Computed values

tetragonal Li2O (space group No. 136), (001)-oriented surface, slab thickness = 4.6 Å by HSE → computed energy band gap 3.90 eV [experiment: bulk Li2O (Fm-3m): band gap = 8.0 eV (single crystal)]
rhombohedral ordered Ga0.5Al0.5Sb (space group No. 160), (01-18)-oriented surface, GaAlSb2 termination above GaAlSb2, from the bulk band edges by HSE → surface electron affinity 3.93 eV
rhombohedral NaBa3SbO6 (space group No. 167), 600 K by r²SCAN → ω at 50% κph accumulation 46 cm^-1, ω at 90% κph accumulation 150 cm^-1
monoclinic Y2ZnO4 (space group No. 12), Y_Zn by r2SCAN with HSE06 band edges → (1−/1+) charge transition level above the VBM 3.40 eV, (1−/1+) charge transition level below the CBM 1.23 eV, (2−/1−) charge transition level above the VBM 3.44 eV, (2−/1−) charge transition level below the CBM 1.19 eV, (3−/2−) charge transition level above the VBM 3.56 eV, (3−/2−) charge transition level below the CBM 1.07 eV